First-principles data

According to r2SCAN meta-GGA, Mg2 O6 Ru1 Sc1 [C2] has a cell volume V (Z = 4) of 430.4 Å³. According to r2SCAN meta-GGA, K2Na3TlO4 [P21/m] has a cell volume V (20 atoms) of 332.6 Å³. According to r2SCAN meta-GGA, Co1 Mn2 [I4_1/amd] (remark: not the ground state; doubtful: it relaxed to a cell whose proportions differ from the given one's by over 8%) has a cell volume V of 328.2 Å³, a number of atoms in the cell of 24 and a volume per atom of 13.67 Å³. At the r2SCAN meta-GGA level, As3 Be3 H3 Mg2 Zn1 [R3] shows a cell volume V (hexagonal axes, Z = 3) of 492.3 Å³. At the r2SCAN meta-GGA level, Li1 Na2 O4 V1 [I-4] shows a cell volume V (16 atoms) of 206.6 Å³. At the r2SCAN meta-GGA level, Ho3 N1 Zn1 [Pnma] shows a cell volume V (20 atoms) of 411.8 Å³. According to r2SCAN meta-GGA, Ca1 Pb1 Zn1 [P6_3/mmc] has a cell volume V (Z = 2) of 156.8 Å³ and a volume per atom of 26.14 Å³. At the r2SCAN+U+rVV10 level, KCrCl3 [Cc] shows a cell volume V of 984.8 Å³ and a number of atoms in the cell of 40.